Within r2SCAN, Au4V (space group No. 87) is found to have a cell volume V (10 atoms) of 170.3 Å³.
ULi4Cs2O6 (space group No. 164) was studied in r2SCAN, where its cell volume V (Z = 1) equals 191.9 Å³.
Ga9Ni2Ba3 (space group No. 71) was studied in r2SCAN, where its cell volume V (Z = 2) equals 612.6 Å³ and its volume per atom equals 21.88 Å³.
Within PBEsol, SnAuAgMg (space group No. 216) is found to have a cell volume V of 303.5 Å³ and a number of atoms in the cell of 16.
LuYBi2O6 (space group No. 156) was studied in SevenNet-l3i5 (machine-learned potential), where its cell volume V equals 145.6 Å³ and its number of atoms in the cell equals 10.
Within N12, CsRbK2OI2 (space group I4mm) is found to have a cell volume V of 550.9 Å³ and a number of atoms in the cell of 14.
SnFeF5 (space group No. 79) was studied in r²SCAN+U, where its cell volume V equals 218.4 Å³ and its number of formula units Z equals 2.
Within PBE+D3, AlIn (space group P-6m2) is found to have a cell volume V of 43.50 Å³ and a number of formula units Z of 1.
BaMgF4 (barium magnesium tetrafluoride) (space group No. 36) was studied in r2SCAN, where its cell volume V equals 347.3 Å³, its number of atoms in the cell equals 24 and its volume per atom equals 14.47 Å³.
Within r2SCAN, SnZr3C2 MAX phase is found to have a cell volume V of 197.2 Å³ and a number of atoms in the cell of 12.
Within PBE, Pb2TeS (space group No. 123) is found to have a cell volume V of 126.5 Å³ and a number of atoms in the cell of 4.
Ba2Mo2O5HF7 (space group No. 2) was studied in r2SCAN, where its cell volume V equals 472.3 Å³, its number of formula units Z equals 2 and its volume per atom equals 13.89 Å³.